DFT results

PET-OMAD-S (machine-learned potential) gives GaSc2AlB2N6 (Cm) a conventional cell volume of 244.5 Å³ and a number of formula units Z of 2.
r²SCAN gives orthorhombic PbZrO4 (No. 65) a unit cell volume (12 atoms) of 161.6 Å³ and a volume per atom of 13.47 Å³.
r²SCAN predicts that Ca2MgAu3Ge4 (P-4m2) has a unit-cell volume of 205.6 Å³, a number of atoms in the cell of 10 and a volume per atom of 20.56 Å³.
PET-OMat-S (machine-learned potential) predicts that monoclinic WMoIrCo2Cu3 (No. 6) has a unit cell volume of 103.2 Å³, a number of atoms in the cell of 8 and a volume per atom of 12.90 Å³.